Calculated properties

Li4VBr6F (Cm)
functional: r2SCAN+U+rVV10
unit-cell volume: 558.7 Å³
number of atoms in the cell: 24

Y4Mg3Pt2 (#10)
functional: r2SCAN
unit-cell volume (9 atoms): 228.0 Å³
volume per atom: 25.33 Å³

CrFe5Al4 (#123)
functional: PBEsol
unit-cell volume: 112.7 Å³
number of atoms in the cell: 10

TaCo (#63)
functional: EAM (force field)
remark: doubtful: it relaxed to a cell whose proportions differ from the given one's by over 8%
unit-cell volume (24 atoms): 347.4 Å³
volume per atom: 14.48 Å³

barium yttrium oxide (#63)
functional: PET-MAD-S 1.6 (machine-learned potential)
unit-cell volume (Z = 4): 444.3 Å³

ordered Sc0.5In0.5N (#65)
functional: PBEsol
unit-cell volume (32 atoms): 381.0 Å³

GeC2Si3N8 (#6)
functional: r2SCAN
unit-cell volume: 129.6 Å³
number of formula units Z: 1
volume per atom: 9.256 Å³

Zr2RuPtGe2 (Pmc21)
functional: PET-OMat-S (machine-learned potential)
unit-cell volume (Z = 2): 206.2 Å³
volume per atom: 17.18 Å³

La3GaTe6 (#36)
functional: r2SCAN+rVV10
unit-cell volume: 1430 Å³
number of formula units Z: 4

CdMg2S3 (I-4m2)
functional: PET-OMAD-S (machine-learned potential)
unit-cell volume: 278.9 Å³
number of formula units Z: 2

WMoAl10 (P312)
functional: WC
unit-cell volume: 182.1 Å³
number of formula units Z: 1
volume per atom: 15.17 Å³

Sr(NO2)2 (#2)
functional: HSE06
unit-cell volume (Z = 1): 122.1 Å³
volume per atom: 17.44 Å³

Ba3STe2 (P-3m1)
functional: LDA
unit-cell volume (Z = 1): 223.0 Å³

HgIn4Bi4Te (R3m)
functional: PBEsol
unit-cell volume (hexagonal axes, 30 atoms): 1122 Å³

Ba2Co2O5 (#15)
functional: r2SCAN+U
unit-cell volume (Z = 4): 526.0 Å³

AuMg3 (#194)
functional: PET-MAD-S 1.6 (machine-learned potential)
unit-cell volume (8 atoms): 151.8 Å³
volume per atom: 18.97 Å³